First-principles data

FrRbAs3 (Fmmm) / r²SCAN+rVV10 / mean atomic volume 38 A^3/atom